Within r2SCAN+DMFT at 600 K with a fixed double counting, Ga3Mn2Cr2Nb2C3 [C2/c] (double counting: fixed, bands: r2scan, kelvin: 600) is found to have a percentage of magnetic-ion-derived states at the poorer edge of the DMFT gap E_g, reported as 0 if E_g is zero or set by a wide band of 0.00 %.
TaGe [P2_13] was studied in r2SCAN+DMFT at 600 K with a fixed double counting, where its percentage of magnetic-ion-derived states at the poorer edge of the DMFT gap E_g, reported as 0 if E_g is zero or set by a wide band equals 0.00 %.
Within PBEsol+DMFT at 600 K with a fixed double counting, Ba2Ni3N2 [Aea2] is found to have a percentage of magnetic-ion-derived states at the poorer edge of the DMFT gap E_g, reported as 0 if E_g is zero or set by a wide band of 0.00 %.
Ga2Mo2C [P6_3/mmc] was studied in r2SCAN+DMFT at 600 K with a fixed double counting, where its percentage of magnetic-ion-derived states at the poorer edge of the DMFT gap E_g, reported as 0 if E_g is zero or set by a wide band equals 0.00 %.